DFT results

With r2SCAN meta-GGA, we obtain for cubic La3PbC in Pm-3m a bulk modulus B0 of 64 GPa.